Computed values

stillwellite-type BaBPO<sub>5</sub> was studied in GW (G0W0 from r2SCAN), where its theoretical band gap equals 8.92 eV.

triclinic F7 Pb1 Sb1 [P-1, No. 2] was studied in HSE06, where its electronic permittivity equals 2.56, its refractive index equals 1.60, its birefringence equals 0.022, its reflectance below the gap equals 0.053 and its electronic polarisability equals 9.93 Å³ per formula unit.

Within r2SCAN, SrGe2B2O8 [Pnma] (at 600 K) is found to have a lattice thermal conductivity within one 100 nm grain (a) of 1.7 W/(m K), a lattice thermal conductivity within one 100 nm grain (b) of 2.0 W/(m K) and a lattice thermal conductivity within one 100 nm grain (c) of 1.6 W/(m K).

Li on Be's site next to interstitial H in wurtzite BeO [P63mc] was studied in PBE0, where its binding energy (positive if they attract) (Li_Be(0) + H_i(+1) → Li_Be–H_i(+1)) equals 0.41 eV, its binding energy (positive if they attract) (Li_Be(-1) + H_i(+1) → Li_Be–H_i(0)) equals 1.17 eV and its binding energy (positive if they attract) (Li_Be(-1) + H_i(-1) → Li_Be–H_i(-2)) equals -0.44 eV.

hexagonal Ba1 Ni1 O3 [P6<sub>3</sub>mc, No. 186] (+2.25% biaxial (0001) strain at constant perpendicular cell length) was studied in PBEsol (remark: doubtful), where its energy relative to the unstrained cell equals 7.967 meV/atom.

Within HISS, monoclinic Mg3 Mo1 N4 [C2/m, No. 12] is found to have a theoretical band gap of 3.44 eV.

hexagonal Al1 B2 [P6/mmm, No. 191] (+3% strain applied along the [11-20] axis) was studied in HSE06, where its theoretical band gap equals 0.00 eV.

MgAu7Ga2Bi2 [C2/m] was studied in r2SCAN, where its width of hyperbolic range equals 0.00 eV and its mean interband ε2 from 800 to 2500 nm equals 67.